Simulation summary

When Br1 Se4 Sn4 in P3̄m1 is calculated with r2SCAN+rVV10, the width of the photon-energy range with indefinite permittivity is 0.00 eV, the C*_ab is 6, the CIELAB lightness is 68, the red–green coordinate a* is 3, the b* value is -5 and the minimum plasma energy over polarizations is 2.11 eV. We ran r2SCAN meta-GGA on B11 Ta8 in Imm2 and found that its width of the photon-energy range with indefinite permittivity is 0.00 eV, its C*_ab is 2, its CIELAB lightness is 77, its red–green coordinate a* is 0.00, its b* value is 2 and its second-highest principal plasma energy divided by the highest is 0.91.